Calculated properties

CrBa$_{2}$O$_{5}$ (C2/m, #12) / r²SCAN / total magnetic moment per formula unit: 0.00 μB
ReZnN$_{2}$ (P6$_{3}$/mmc, #194) / r²SCAN / total magnetic moment per formula unit: 0.00 μB
Sn$_{3}$Pt$_{2}$IrCa$_{3}$ (P$\bar{6}$2m, #189) / r²SCAN / total magnetic moment per formula unit: 0.00 μB
zirconium monotelluride (ZrTe) (P4/nmm, #129) / r2SCAN+D4 / total magnetic moment per formula unit: 0.00 μB
ScZr2Nb2Sn2Si (Ima2) / r²SCAN / total magnetic moment per formula unit: 0.00 μB
FeCr$_{3}$O$_{6}$ (R3, #146) / PBEsol / total magnetic moment per formula unit: 2.0 μB
Cd2SnO4 (Pbam) / HSE06 / total magnetic moment per formula unit: 0.00 μB
PtRhUSi$_{2}$ (P4/nmm, #129) / r²SCAN / total magnetic moment per formula unit: 0.00 μB